Simulation summary

Pd6Au5S (space group Immm, No. 71) / r²SCAN / distance to the convex hull 56 meV per atom / E_coh 3.84 eV per atom / N(E_F) 0.37 per eV per atom / bare Sommerfeld coefficient 10.6 mJ/(mol K²) / density ρ 14.27 g/cm3 / ΔE_f with SOC -0.115 eV per atom
Rh5Sn2Ge (space group Pbam, No. 55) / r²SCAN / distance to the convex hull 0.0 meV per atom / E_coh 5.14 eV per atom / N(E_F) 0.83 per eV per atom / bare Sommerfeld coefficient 15.68 mJ/(mol K²) / density ρ 11.19 g/cm3 / ΔE_f with SOC -0.435 eV per atom
BaGaN (space group Cmcm, No. 63) / r²SCAN / distance to the convex hull 42 meV per atom / E_coh 3.86 eV per atom / N(E_F) 0.23 per eV per atom / bare Sommerfeld coefficient 1.62 mJ/(mol K²) / density ρ 5.39 g/cm3
VPd14Ga (space group P4/mmm, No. 123) / r²SCAN / distance to the convex hull 29 meV per atom / E_coh 4.26 eV per atom / N(E_F) 1.07 per eV per atom / bare Sommerfeld coefficient 40.5 mJ/(mol K²) / density ρ 11.34 g/cm3